Computed values

Ta5Ge3 (space group P63/mcm); GGA-PBE; volume of the conventional unit cell (Z = 2): 270.4 Å³
Ni₂YSb (space group P6₃/mmc); r²SCAN; volume of the conventional unit cell: 139.6 Å³; number of formula units Z: 2
AlGa3Sb4 (space group P-43m); GGA-PBEsol; volume of the conventional unit cell (8 atoms): 229.9 Å³; volume per atom: 28.73 Å³
WTaKO₆ (space group Cm); r²SCAN; volume of the conventional unit cell (Z = 2): 242.5 Å³
Sc₄As₃Se (space group Cmmm); GGA-PBEsol; volume of the conventional unit cell (16 atoms): 316.1 Å³
Sc2Pd9Ag (space group P4/mmm); r²SCAN; volume of the conventional unit cell: 187.7 Å³; number of atoms in the cell: 12; volume per atom: 15.64 Å³
SnGa₃Ba (space group I4mm); r²SCAN; volume of the conventional unit cell (10 atoms): 249.4 Å³
ZrSiSe (zirconium silicon selenide) (space group P4/nmm); GGA-PBE; volume of the conventional unit cell: 113.3 Å³; number of atoms in the cell: 6; volume per atom: 18.88 Å³
NiCo₂Fe₅ (space group F222); GGA-PBEsol; volume of the conventional unit cell: 350.4 Å³; number of atoms in the cell: 32; volume per atom: 10.95 Å³
HgSe (space group C2); rev-vdW-DF2; volume of the conventional unit cell (Z = 6): 317.5 Å³; volume per atom: 26.46 Å³
bcc tantalum; GGA-PBEsol; volume of the conventional unit cell: 35.36 Å³; number of atoms in the cell: 2
Co2TeO6 (space group P21212); r²SCAN; volume of the conventional unit cell: 179.6 Å³; number of atoms in the cell: 18
Mo₄W (space group Fmmm); GGA-PBE; volume of the conventional unit cell (20 atoms): 317.7 Å³; volume per atom: 15.88 Å³
WBr₂Cl₂ (space group Cmmm); r2SCAN+U+rVV10; volume of the conventional unit cell: 270.2 Å³; number of formula units Z: 2
Al₄NbTi (space group Amm2); r²SCAN; volume of the conventional unit cell (Z = 2): 190.3 Å³
Ir₅Ti (space group Cmmm); GGA-PBEsol; volume of the conventional unit cell (Z = 2): 169.1 Å³